Simulation summary

[r2SCAN meta-GGA] YPtAl6 in P4/mmm, tetragonal: mean Bader basin volume (Y) = 17.6 Å³, mean Bader basin volume (Pt) = 38.4 Å³, mean Bader basin volume (Al) = 15.1 Å³
[r2SCAN meta-GGA] tetragonal Aurivillius-phase barium bismuth titanate: mean Bader basin volume (Ba) = 19.7 Å³, mean Bader basin volume (Bi) = 17.8 Å³, mean Bader basin volume (Ti) = 6.7 Å³, mean Bader basin volume (O) = 12.3 Å³
[r²SCAN+rVV10] C22H14Br2F4N6O2Zn in C2, monoclinic: mean Bader basin volume (Zn) = 12.7 Å³, mean Bader basin volume (C) = 9.1 Å³, mean Bader basin volume (O) = 18.9 Å³, mean Bader basin volume (N) = 14.7 Å³, mean Bader basin volume (H) = 5.7 Å³, mean Bader basin volume (Br) = 37.7 Å³
[r²SCAN+rVV10] HgNpSnCl6 in P312, trigonal: mean Bader basin volume (Hg) = 44.3 Å³, mean Bader basin volume (Np) = 18.6 Å³, mean Bader basin volume (Sn) = 22.5 Å³, mean Bader basin volume (Cl) = 34.1 Å³
[r²SCAN+U] NiAsO4·H2O in C2/c, monoclinic: mean Bader basin volume (Ni) = 7.8 Å³, mean Bader basin volume (H) = 1.5 Å³, mean Bader basin volume (As) = 7.5 Å³, mean Bader basin volume (O) = 14.2 Å³
[r²SCAN+U] TiNbO4 in Cmmm, orthorhombic: mean Bader basin volume (Ti) = 7.5 Å³, mean Bader basin volume (Nb) = 9.4 Å³, mean Bader basin volume (O) = 12.7 Å³
[r2SCAN meta-GGA] Zr2VPd in P4/mmm, tetragonal: mean Bader basin volume (Zr) = 16.6 Å³, mean Bader basin volume (V) = 18.0 Å³, mean Bader basin volume (Pd) = 23.1 Å³
[r²SCAN+rVV10] zirconium trichloride in P63/mcm, hexagonal: mean Bader basin volume (Zr) = 13.0 Å³, mean Bader basin volume (Cl) = 30.4 Å³
[r²SCAN+rVV10] C20H30F6FeP in C2/m, monoclinic: mean Bader basin volume (Fe) = 10.4 Å³, mean Bader basin volume (C) = 9.5 Å³, mean Bader basin volume (P) = 2.2 Å³, mean Bader basin volume (H) = 6.5 Å³, mean Bader basin volume (F) = 14.7 Å³
[r2SCAN meta-GGA] EuPtCd in Pnma, orthorhombic: mean Bader basin volume (Eu) = 19.8 Å³, mean Bader basin volume (Pt) = 28.4 Å³, mean Bader basin volume (Cd) = 21.0 Å³
[r²SCAN+rVV10] C12H8Br2N4Ni in Pnnm, orthorhombic: mean Bader basin volume (Ni) = 10.4 Å³, mean Bader basin volume (C) = 10.6 Å³, mean Bader basin volume (N) = 18.3 Å³, mean Bader basin volume (H) = 5.7 Å³, mean Bader basin volume (Br) = 32.3 Å³
[r2SCAN meta-GGA] Ba3Sr6Ag in P21/m, monoclinic: mean Bader basin volume (Ba) = 61.1 Å³, mean Bader basin volume (Sr) = 50.5 Å³, mean Bader basin volume (Ag) = 54.3 Å³
[r2SCAN meta-GGA] Mg2PdZn2 in C2/c, monoclinic: mean Bader basin volume (Mg) = 6.3 Å³, mean Bader basin volume (Pd) = 28.4 Å³, mean Bader basin volume (Zn) = 20.8 Å³
[r²SCAN+rVV10] C6H3ClN2O4 in P21/c, monoclinic: mean Bader basin volume (C) = 9.9 Å³, mean Bader basin volume (H) = 5.8 Å³, mean Bader basin volume (O) = 16.2 Å³, mean Bader basin volume (N) = 6.6 Å³, mean Bader basin volume (Cl) = 30.2 Å³
[r2SCAN meta-GGA] Sr2Pd3Ga4Al in P-4m2: mean Bader basin volume (Sr) = 18.5 Å³, mean Bader basin volume (Pd) = 24.0 Å³, mean Bader basin volume (Ga) = 19.7 Å³, mean Bader basin volume (Al) = 13.5 Å³
[r²SCAN+rVV10] Ag2Cl13 in P-1, triclinic: mean Bader basin volume (Ag) = 16.7 Å³, mean Bader basin volume (Cl) = 27.7 Å³
[r2SCAN meta-GGA] sodium pentafluorotellurate(IV) in Pnma, orthorhombic: mean Bader basin volume (Na) = 8.3 Å³, mean Bader basin volume (Te) = 17.7 Å³, mean Bader basin volume (F) = 15.9 Å³
[r2SCAN meta-GGA] Ca2Zn5Al in Cmcm, orthorhombic: mean Bader basin volume (Ca) = 14.4 Å³, mean Bader basin volume (Zn) = 20.9 Å³, mean Bader basin volume (Al) = 24.8 Å³
[r2SCAN meta-GGA] CsCe2(PO4)3 in R-3c, rhombohedral: mean Bader basin volume (Cs) = 37.0 Å³, mean Bader basin volume (Ce) = 16.2 Å³, mean Bader basin volume (P) = 2.9 Å³, mean Bader basin volume (O) = 18.0 Å³
[r2SCAN meta-GGA] Ra2PbO4 in I4/mmm, tetragonal: mean Bader basin volume (Ra) = 28.2 Å³, mean Bader basin volume (Pb) = 13.3 Å³, mean Bader basin volume (O) = 15.4 Å³
[r2SCAN meta-GGA] Mg4Zn3 in P63/m, hexagonal: mean Bader basin volume (Mg) = 7.9 Å³, mean Bader basin volume (Zn) = 31.7 Å³
[r2SCAN meta-GGA] ThFe2Ge2 in I4/mmm, tetragonal: mean Bader basin volume (Th) = 22.4 Å³, mean Bader basin volume (Fe) = 13.5 Å³, mean Bader basin volume (Ge) = 19.4 Å³
[r²SCAN+U] Li4MnCr3(PO4)4 in Pm, monoclinic: mean Bader basin volume (Li) = 3.2 Å³, mean Bader basin volume (Mn) = 10.5 Å³, mean Bader basin volume (Cr) = 10.8 Å³, mean Bader basin volume (P) = 2.8 Å³, mean Bader basin volume (O) = 14.5 Å³
[r2SCAN meta-GGA] Pd5PbP in P4/mmm: mean Bader basin volume (Pd) = 16.4 Å³, mean Bader basin volume (Pb) = 18.2 Å³, mean Bader basin volume (P) = 12.6 Å³
[r2SCAN meta-GGA] HoRuB4 in Pbam, orthorhombic: mean Bader basin volume (Ho) = 13.0 Å³, mean Bader basin volume (Ru) = 13.8 Å³, mean Bader basin volume (B) = 8.3 Å³
[r2SCAN meta-GGA] Y3Sn4 in Cmcm: mean Bader basin volume (Y) = 18.1 Å³, mean Bader basin volume (Sn) = 34.5 Å³
[r2SCAN meta-GGA] CaScAlSiO6 in P21/c, monoclinic: mean Bader basin volume (Ca) = 11.8 Å³, mean Bader basin volume (Sc) = 8.3 Å³, mean Bader basin volume (Al) = 3.5 Å³, mean Bader basin volume (Si) = 2.8 Å³, mean Bader basin volume (O) = 15.1 Å³
[r2SCAN meta-GGA] Ba3WO6 in Fm-3m: mean Bader basin volume (Ba) = 24.4 Å³, mean Bader basin volume (W) = 8.4 Å³, mean Bader basin volume (O) = 15.3 Å³
[r2SCAN meta-GGA] Sn6SiO8 in F-43m, cubic: mean Bader basin volume (Sn) = 24.2 Å³, mean Bader basin volume (Si) = 2.9 Å³, mean Bader basin volume (O) = 15.7 Å³
[r²SCAN+U] Ag4CoF7 in P-1: mean Bader basin volume (Ag) = 18.2 Å³, mean Bader basin volume (Co) = 7.2 Å³, mean Bader basin volume (F) = 12.3 Å³
[r2SCAN meta-GGA] Hf2AuAl in P4/mmm, tetragonal: mean Bader basin volume (Hf) = 16.5 Å³, mean Bader basin volume (Au) = 22.8 Å³, mean Bader basin volume (Al) = 19.3 Å³
[r2SCAN meta-GGA] CaPd4Al3 in R-3m, rhombohedral: mean Bader basin volume (Ca) = 13.7 Å³, mean Bader basin volume (Pd) = 24.5 Å³, mean Bader basin volume (Al) = 7.9 Å³